Calculated properties

According to r2SCAN, Nb₃MoGa in Imma, #74 has a resistivity × MFP, worst axis of 26.5 ×10⁻¹⁶ Ω m².
At the r2SCAN level, Sc₆AlAs₂ in P-62m, #189 shows a resistivity × MFP, worst axis of 53.6 ×10⁻¹⁶ Ω m² and a charge-current spin polarization P_j of -20 %.
According to r2SCAN, NbPt₅Al₄ in Pmmm, #47 has a resistivity × MFP, worst axis of 14.8 ×10⁻¹⁶ Ω m².
At the r2SCAN level, La₂GeSi in Pmc2₁, #26 shows a resistivity × MFP, worst axis of 38.3 ×10⁻¹⁶ Ω m².
According to r2SCAN, MnZn₂ in I4₁/amd, #141 has a resistivity × MFP, worst axis of 23.4 ×10⁻¹⁶ Ω m².
According to r2SCAN, NiPdAs₄ in P2₁/c, #14 has a resistivity × MFP, worst axis of 46.5 ×10⁻¹⁶ Ω m².
According to r2SCAN, Mg2Ru3Ga5 in C2/c has a resistivity × MFP, worst axis of 57.5 ×10⁻¹⁶ Ω m².
At the r2SCAN level, Sc₈IrGa₂ in C2/m, #12 shows a resistivity × MFP, worst axis of 97.4 ×10⁻¹⁶ Ω m².
According to r2SCAN, PaPt₂Zn in R-3m, #166 has a resistivity × MFP, worst axis of 17.4 ×10⁻¹⁶ Ω m².
At the r2SCAN level, Zr₄C₂Bi in R-3m, #166 shows a resistivity × MFP, worst axis of 42.4 ×10⁻¹⁶ Ω m² and a charge-current spin polarization P_j of -4 %.
According to r2SCAN, V₂NiPt₆ in Fmmm, #69 has a resistivity × MFP, worst axis of 15.6 ×10⁻¹⁶ Ω m² and a charge-current spin polarization P_j of -27 %.
At the r2SCAN level, Ni₅ZnTe in P4/mmm, #123 shows a resistivity × MFP, worst axis of 30.6 ×10⁻¹⁶ Ω m².
At the r²SCAN+rVV10 level, CeAm₂Po₃ in Immm, #71 shows a resistivity × MFP, worst axis of 107 ×10⁻¹⁶ Ω m².
At the r2SCAN level, PdCu₃Al₂ in C2/m, #12 shows a resistivity × MFP, worst axis of 12.5 ×10⁻¹⁶ Ω m².
According to r2SCAN, PdPt₃Sb₂ in C2/m, #12 has a resistivity × MFP, worst axis of 35.7 ×10⁻¹⁶ Ω m².
According to r2SCAN, Ba₂SrTaO₆ in P2₁/c, #14 has a resistivity × MFP, worst axis of 155 ×10⁻¹⁶ Ω m² and a charge-current spin polarization P_j of -100 %.
According to r²SCAN+rVV10, Sn₄As₃Se in Cmmm, #65 has a resistivity × MFP, worst axis of 12.6 ×10⁻¹⁶ Ω m².
At the r2SCAN level, Zn₄Ga₃ in Immm, #71 shows a resistivity × MFP, worst axis of 6.79 ×10⁻¹⁶ Ω m².
At the r2SCAN level, NiZnGe in I4/mmm, #139 shows a resistivity × MFP, worst axis of 12.3 ×10⁻¹⁶ Ω m².
According to r²SCAN+U, CrPaAsO₆ in P-31c, #163 has a resistivity × MFP, worst axis of 99.4 ×10⁻¹⁶ Ω m² and a charge-current spin polarization P_j of 2 %.
At the r2SCAN level, La₂Pd₄Sb₃P in P-4m2, #115 shows a resistivity × MFP, worst axis of 53.3 ×10⁻¹⁶ Ω m².
At the r2SCAN level, MgPtCuZn in I-4m2, #119 shows a resistivity × MFP, worst axis of 10.7 ×10⁻¹⁶ Ω m².
According to r2SCAN, Mo2S3 in P21/m has a resistivity × MFP, worst axis of 154 ×10⁻¹⁶ Ω m² and a charge-current spin polarization P_j of 5 %.
According to r2SCAN, TaRuGe in Ima2 has a resistivity × MFP, worst axis of 52.9 ×10⁻¹⁶ Ω m².